We ran BLYP on Bi<sub>2</sub>In<sub>6</sub>SbSe<sub>3</sub> in C2/m, no. 12 (remark: doubtful: it includes the strain energy of another functional's geometry) and found that its mixing energy relative to In<sub>2</sub>SbSe and In<sub>2</sub>BiSe in the P4/mmm structure is 0.388 meV/atom.
When AlInZnS<sub>4</sub> in I-4, no. 82 is calculated with DFT (r2SCAN), the maximum phonon frequency is 475 1/cm, the ω<sub>LO</sub>,max at Γ is 475 1/cm, the phonon band centre is 234 1/cm, the Debye temperature Θ<sub>D</sub> based on the mean phonon frequency ⟨ω⟩ is 449 K, the maximum phonon gap is 46 1/cm and the zero-point vibrational energy (ZPVE) is 43.5 meV/atom.